Simulation summary

YAsSe (space group Pnma), holes by HSE06 with spin–orbit coupling -> Seebeck coefficient S at T = 600 K and doping concentration 1e+18 cm⁻³ -51 μV/K, Seebeck coefficient S at T = 600 K and doping concentration 1e+19 cm⁻³ 48 μV/K, Seebeck coefficient S at T = 600 K and doping concentration 1e+20 cm⁻³ 55 μV/K, Seebeck coefficient S at T = 600 K and doping concentration 1e+21 cm⁻³ 69 μV/K
tetragonal Ca4Sb2Te (space group I-42d, no. 122), free carriers (electrons) by r²SCAN with spin–orbit coupling (remark: The undoped crystal's own electrons and holes change the coefficient by 10 μV/K or more up to 10¹⁸ per cm³ at 900 K, and the second set's often at heavier doping and lower temperature too. Those values hang on the gap, and on giving electrons and holes the same relaxation time. r2SCAN usually makes a gap too narrow. HSE06 gives these bands a gap of 1.66 eV) -> Seebeck coefficient S at T = 600 K and doping concentration 1e+18 cm⁻³ -771 μV/K, Seebeck coefficient S at T = 600 K and doping concentration 1e+19 cm⁻³ -573 μV/K, Seebeck coefficient S at T = 600 K and doping concentration 1e+20 cm⁻³ -376 μV/K, Seebeck coefficient S at T = 600 K and doping concentration 1e+21 cm⁻³ -187 μV/K
Be2SnGeAs4 (space group I-4), electrons by HSE06 with spin–orbit coupling -> Seebeck coefficient S at T = 600 K and doping concentration 1e+18 cm⁻³ -569 μV/K, Seebeck coefficient S at T = 600 K and doping concentration 1e+19 cm⁻³ -373 μV/K, Seebeck coefficient S at T = 600 K and doping concentration 1e+20 cm⁻³ -196 μV/K, Seebeck coefficient S at T = 600 K and doping concentration 1e+21 cm⁻³ -87 μV/K
P2TeSe6 (space group R3), holes by HSE06 with spin–orbit coupling -> Seebeck coefficient S at T = 600 K and doping concentration 1e+18 cm⁻³ 708 μV/K, Seebeck coefficient S at T = 600 K and doping concentration 1e+19 cm⁻³ 510 μV/K, Seebeck coefficient S at T = 600 K and doping concentration 1e+20 cm⁻³ 314 μV/K, Seebeck coefficient S at T = 600 K and doping concentration 1e+21 cm⁻³ 130 μV/K
orthorhombic BaO6PbSi2 (space group Cmcm, no. 63), holes by HSE06 with spin–orbit coupling -> Seebeck coefficient S at T = 600 K and doping concentration 1e+18 cm⁻³ 796 μV/K, Seebeck coefficient S at T = 600 K and doping concentration 1e+19 cm⁻³ 597 μV/K, Seebeck coefficient S at T = 600 K and doping concentration 1e+20 cm⁻³ 399 μV/K, Seebeck coefficient S at T = 600 K and doping concentration 1e+21 cm⁻³ 202 μV/K
monoclinic CdPSbSn (space group Cc, no. 9), free carriers (electrons) by r²SCAN with spin–orbit coupling (remark: The undoped crystal's own electrons and holes change the coefficient by 10 μV/K or more up to 10¹⁸ per cm³ at 600 K and up to 10¹⁸ at 900 K, and the second set's often at heavier doping and lower temperature too. Those values hang on the gap, and on giving electrons and holes the same relaxation time. r2SCAN usually makes a gap too narrow. HSE06 gives these bands a gap of 0.56 eV) -> Seebeck coefficient S at T = 600 K and doping concentration 1e+18 cm⁻³ -185 μV/K, Seebeck coefficient S at T = 600 K and doping concentration 1e+19 cm⁻³ -85 μV/K
monoclinic F7NbSn (space group P21/m, no. 11), holes by HSE06 with spin–orbit coupling -> Seebeck coefficient S at T = 600 K and doping concentration 1e+18 cm⁻³ 795 μV/K, Seebeck coefficient S at T = 600 K and doping concentration 1e+19 cm⁻³ 597 μV/K, Seebeck coefficient S at T = 600 K and doping concentration 1e+20 cm⁻³ 398 μV/K, Seebeck coefficient S at T = 600 K and doping concentration 1e+21 cm⁻³ 197 μV/K
orthorhombic CaTiO3 (space group Pnma), electrons by r²SCAN with spin–orbit coupling -> Seebeck coefficient S at T = 600 K and doping concentration 1e+18 cm⁻³ -737 μV/K, Seebeck coefficient S at T = 600 K and doping concentration 1e+19 cm⁻³ -539 μV/K, Seebeck coefficient S at T = 600 K and doping concentration 1e+20 cm⁻³ -343 μV/K, Seebeck coefficient S at T = 600 K and doping concentration 1e+21 cm⁻³ -158 μV/K
triclinic B4CaF2O6 (space group P-1, no. 2), free carriers (electrons) by HSE06 with spin–orbit coupling -> Seebeck coefficient S at T = 600 K and doping concentration 1e+18 cm⁻³ -530 μV/K, Seebeck coefficient S at T = 600 K and doping concentration 1e+19 cm⁻³ -334 μV/K, Seebeck coefficient S at T = 600 K and doping concentration 1e+20 cm⁻³ -152 μV/K
α-O3SiSr, free carriers (electrons) by HSE06 with spin–orbit coupling -> Seebeck coefficient S at T = 600 K and doping concentration 1e+18 cm⁻³ -485 μV/K, Seebeck coefficient S at T = 600 K and doping concentration 1e+19 cm⁻³ -290 μV/K, Seebeck coefficient S at T = 600 K and doping concentration 1e+20 cm⁻³ -118 μV/K
HfP2O6F2 (space group P-3m1), electrons by HSE06 with spin–orbit coupling -> Seebeck coefficient S at T = 600 K and doping concentration 1e+18 cm⁻³ -633 μV/K, Seebeck coefficient S at T = 600 K and doping concentration 1e+19 cm⁻³ -435 μV/K, Seebeck coefficient S at T = 600 K and doping concentration 1e+20 cm⁻³ -241 μV/K, Seebeck coefficient S at T = 600 K and doping concentration 1e+21 cm⁻³ -66 μV/K
high carnegieite (AlNaO4Si), holes by r²SCAN with spin–orbit coupling (remark: The holes are so heavy that they may hop rather than move in bands, which the calculation assumes) -> Seebeck coefficient S at T = 600 K and doping concentration 1e+18 cm⁻³ 871 μV/K, Seebeck coefficient S at T = 600 K and doping concentration 1e+19 cm⁻³ 672 μV/K, Seebeck coefficient S at T = 600 K and doping concentration 1e+20 cm⁻³ 474 μV/K, Seebeck coefficient S at T = 600 K and doping concentration 1e+21 cm⁻³ 274 μV/K